DFT results

formula; space group; system; functional; remark; result; measured
tetragonal PbBiS₂F; P4/nmm; -; optB86b-vdW; -; "density 7.30 g/cm³; energy above competing phases 12 meV/atom"; -
CaMgGe; Pnma; (101) surface; DFT-r2SCAN; on (101), N next to Ca and Mg, H to Ca and Ge; energy of NH3's fragments side by side in r2SCAN -1.62 eV; -
In2Se5; I4/m; -; r2SCAN+rVV10; -; "energy above hull 43 meV/atom; cohesive energy 3.12 eV/atom; density 5.49 g/cm³"; -
monoclinic C₂H₈I₂N₄S₂; C2/c; -; DFT-HSE06; -; calculated band gap 3.17 eV; -
orthorhombic V₂CN; Amm2; constrained to the Ta₂CN lattice; DFT-r2SCAN; -; "mean distance to the nearest neighbour 2.044 Å; mean distance from the V site to its first shell of neighbours 2.166 Å"; -
hexagonal Fe₃AlGe₂ (iron aluminum germanide); P6/mmm; treated as non-magnetic; DFT-r2SCAN; -; calculated band gap 0.00 eV; -
tetragonal Ta₃Be₂ intermetallic; P4/mbm; -; DFT-r2SCAN; -; electrons outside the atoms per formula unit 0.79; -
Ta2Cr2C3; R-3m; no spin; DFT-r2SCAN; -; formation energy -0.28 eV per atom; -
hafnon (HfSiO₄); -; N atom occupying an O lattice site complexed with an Al atom occupying a Si lattice site; DFT-HSE06; the host may rearrange around Al_Si–N_O(+2); binding energy (positive if they attract) (Al_Si(0) + N_O(+2) → Al_Si–N_O(+2)) 3.28 eV; -
SrCaB2O5; Pbca; -; r2SCAN with spin–orbit coupling; -; "valence spin splitting 0.00 meV; valence spin splitting coefficient α 0.00 eV Å; conduction spin splitting 0.00 meV; conduction spin splitting coefficient α 0.00 eV Å"; -
Cs2WO4; Pnma; (011) surface; r2SCAN+rVV10; -; surface energy 0.36 J/m²; -
La2Rh2Ga; Cmce; -; DFT-r2SCAN; -; mean interband ε2 from 800 to 2500 nm 32; -
triclinic C₁₄H₁₆N₂O; P-1; -; r2SCAN+rVV10; -; "electrons per atom (filled shells, C 2p) 2.8; band centre from the valence band top (filled shells, C 2p) -5.09 eV; electrons per atom (filled shells, H 1s) 0.7; band centre from the valence band top (filled shells, H 1s) -5.53 eV; electrons per atom (filled shells, O 2p) 4.7; band centre from the valence band top (filled shells, O 2p) -3.46 eV"; -
monoclinic Sr₂PdZrO₆ (strontium palladium zirconium oxide); P2₁/c; hole transport; HSE06 with spin–orbit coupling; -; "Seebeck coefficient at 900 K (doping 1e+18 per cm³) 868 μV/K; Seebeck coefficient at 900 K (doping 1e+19 per cm³) 669 μV/K; Seebeck coefficient at 900 K (doping 1e+20 per cm³) 471 μV/K; Seebeck coefficient at 900 K (doping 1e+21 per cm³) 273 μV/K"; -
monoclinic As₂SSe₂; C2/m; Sb atom occupying an As lattice site (6-fold site), 1 in every 12 substituted; r2SCAN+D4; -; substitution energy -0.20 eV; -
rhombohedral Zn₂InSbO₆; R3; -; DFT-HSE06; -; "calculated least direct gap 3.09 eV; calculated band gap with spin-orbit coupling 3.08 eV; calculated least direct gap with spin-orbit coupling 3.08 eV"; -
trigonal Bi₃Te₂Se; P-3m1; -; r2SCAN+rVV10; -; "shear modulus 19.3 GPa; Young's modulus 48.7 GPa; Poisson ratio 0.26; density 8.01 g/cm³; hydrostatic bulk modulus 31.0 GPa; universal anisotropy index 2.2"; -
tetragonal MgSc₂Zr intermetallic; P4/mmm; -; DFT-HSE06; -; "elastic constant C13 48.10 GPa; elastic constant C33 75.30 GPa; elastic constant C44 68.55 GPa; Poisson's ratio (Hill average) 0.239; longitudinal speed of sound in a polycrystal 5.577 km/s; transverse speed of sound in a polycrystal 3.266 km/s"; -
tetragonal Ca₈As₅I; I-4; -; r2SCAN+rVV10; -; "energy above hull 2 meV/atom; cohesive energy 3.92 eV/atom; density 3.75 g/cm³; formation energy with spin-orbit coupling -1.455 eV/atom"; -
orthorhombic Mg₃MnO₄ (magnesium manganese oxide); Pmmm; at a temperature of 600 K; r2SCAN+U; -; "frequency below which heat is carried (50%) 95 cm-1; frequency below which heat is carried (90%) 329 cm-1"; -
tetragonal Mn₅Ge₃ (manganese germanide); I4/mcm; -; DFT-r2SCAN; -; formation energy -0.17 eV per atom; -
trirutile CoTa₂O₆; -; -; Boltzmann equation in the hybrid HSE06; -; "share of the lattice thermal conductivity that is tunnelling between modes at 300 K by the Boltzmann equation in HSE06 9.57 %; mean width of the phonons, as a share of their frequency, at 300 K by the Boltzmann equation in HSE06 3.02 %"; -
triclinic NaSbTe₃O₁₂·H₂O; P1; -; the study of doping limits (r2SCAN, against HSE06's band edges); -; n-type doping limit below the conduction-band bottom -0.94 eV; -
orthorhombic EuCdGeSe₄; Ama2; -; B3LYP; -; calculated least direct gap 2.17 eV; band gap 2.25 eV (orthorhombic)
monoclinic PbSi₆CGe₆; Cm; biaxial ε∥ = +1%, (001) plane; DFT-r2SCAN; -; "energy relative to the unstrained cell 2.252 meV/atom; mean in-plane stress, positive in tension 1.818 GPa"; -